We ran DFT (r2SCAN) on Ir12Sr2Si7 (P-3) and found that its energy above hull is 0.0 meV/atom, its cohesive energy is 6.53 eV/atom, its states at Fermi level is 0.39 per eV per atom, its unenhanced Sommerfeld coefficient is 19.3 mJ/(mol K²), its density is 13.82 g/cm³ and its formation energy with spin-orbit coupling is -0.711 eV/atom.

When CuPtCoTi (Pmmm) is calculated with DFT (r2SCAN), the energy above hull is 75 meV/atom, the cohesive energy is 5.18 eV/atom, the states at Fermi level is 0.27 per eV per atom, the unenhanced Sommerfeld coefficient is 2.52 mJ/(mol K²), the density is 11.67 g/cm³ and the formation energy with spin-orbit coupling is -0.435 eV/atom.